Computed values

PET-OMat-S (machine-learned potential) gives Ac<sub>3</sub>Si (actinium silicide) [P6<sub>3</sub>/mmc, No. 194] a unit cell volume of 274.0 Å³ and a number of formula units Z of 2.

r2SCAN+SOC gives Ti3Pd4Si4 [Immm] a volume of the unit cell of 329.4 Å³ and a number of formula units Z of 2.

optB88-vdW gives TiCd<sub>2</sub> intermetallic [P6<sub>3</sub>/mmc, No. 194] a volume of the unit cell of 239.2 Å³, a number of formula units Z of 4 and a volume per atom of 19.94 Å³.

r²SCAN predicts that LiZnInO<sub>3</sub> (lithium zinc indium oxide) [Imm2, No. 44] has a unit cell volume (12 atoms) of 124.3 Å³ and a volume per atom of 10.36 Å³.

r2SCAN+rVV10 gives B1 K1 N2 Na2 [I4/mmm, No. 139] a unit cell volume of 179.4 Å³, a number of atoms in the cell of 12 and a volume per atom of 14.95 Å³.

MACE-MPA-0 (machine-learned potential) predicts that ordered CdS<sub>0.6</sub>Se<sub>0.4</sub> [R-3m, No. 166] has a unit cell volume (hexagonal axes, 30 atoms) of 659.2 Å³.

HSE gives BaZn<sub>2</sub>AlSn intermetallic [I4mm, No. 107] a conventional cell volume of 244.2 Å³, a number of formula units Z of 2 and a volume per atom of 24.42 Å³.

MACE-MPA-0+D3(BJ) (machine-learned potential) predicts that Al<sub>2</sub>TaNbO<sub>8</sub> (aluminum tantalum niobium oxide) [Immm, No. 71] has a volume of the unit cell of 251.5 Å³ and a number of formula units Z of 2.

PET-MAD-S 1.6 (machine-learned potential) predicts that Y2In2S [R-3m] has a unit cell volume (hexagonal axes, Z = 3) of 394.8 Å³ and a volume per atom of 26.32 Å³.

r²SCAN predicts that TiNi<sub>9</sub>As<sub>2</sub> (titanium nickel arsenide) [P4/mmm, No. 123] has a cell volume (Z = 1) of 135.2 Å³.

r²SCAN gives Mg3 Na2 P2 S1 [P4/mmm, No. 123] a volume of the unit cell of 151.1 Å³, a number of atoms in the cell of 8 and a volume per atom of 18.88 Å³.

optB86b-vdW predicts that purple plague (AuAl<sub>2</sub>) has a cell volume (Z = 4) of 219.3 Å³.